Simulation summary

La2SnI2 (P-3m1) by r²SCAN+rVV10 → hole effective mass in the ab plane 1.1 m_e, m*$_{h}$,∥c 16 m_e
YIr2 on α-Ga2O3(11-20) by r²SCAN with HSE06 band edges (remark: this method failed its lab check) → barrier height Φ$_{Bn}$ 0.92 eV, barrier height Φ$_{Bp}$ 3.70 eV
Ti2IrPdGa2 (P-6m2) by r2SCAN meta-GGA → formation energy from the elements -0.74 eV/atom
Pb$_{2}$Pd$_{4}$Sr (I4/mcm), (100) face by r2SCAN meta-GGA → r2SCAN molecular adsorption energy of CH$_{4}$ -0.20 eV